Simulation summary

Task: estimate the DFT (r2SCAN) result for PdMo4Ti5 (P4/mmm, tetragonal).
Answer: formation enthalpy -0.17 eV/atom

Task: estimate the r²SCAN+rVV10 result for Pb3Se2At2 (C2/m, monoclinic).
Answer: formation enthalpy -0.59 eV/atom

Task: estimate the r²SCAN+rVV10 result for InGe2SbTe5 (P3m1).
Answer: formation enthalpy -0.14 eV/atom

Task: estimate the r²SCAN+rVV10 result for Al2KBr7 (P21/c, monoclinic).
Answer: formation enthalpy -1.43 eV/atom

Task: estimate the DFT (r2SCAN) result for ScRuPtZn (Pmmm).
Answer: formation enthalpy -0.71 eV/atom

Task: estimate the RPA@r²SCAN result for ScHfRh2 (Fm-3m).
Answer: formation enthalpy -0.93 eV/atom

Q: What does r²SCAN+D3(BJ) give for NbZr2S3Te3 (Cm)?
A: The formation enthalpy is -1.23 eV/atom.

Task: estimate the DFT (r2SCAN) result for Mg5Si (P-62m).
Answer: formation enthalpy 0.09 eV/atom

Q: What does DFT (r2SCAN) give for GaZr3 (I-4, tetragonal) (NSP calculation)?
A: The formation enthalpy is -0.36 eV/atom.

Q: What does DFT (PBEsol) give for Pd4Nb3 (I4/mmm, tetragonal)?
A: The formation enthalpy is -0.33 eV/atom.

Task: estimate the SevenNet-l3i5+D3(BJ) (machine-learned potential) result for HgCaAs (C2/m, monoclinic).
Answer: formation enthalpy -0.67 eV/atom

Task: estimate the r²SCAN+rVV10 result for TlNpSe2F (P21/m).
Answer: formation enthalpy -1.81 eV/atom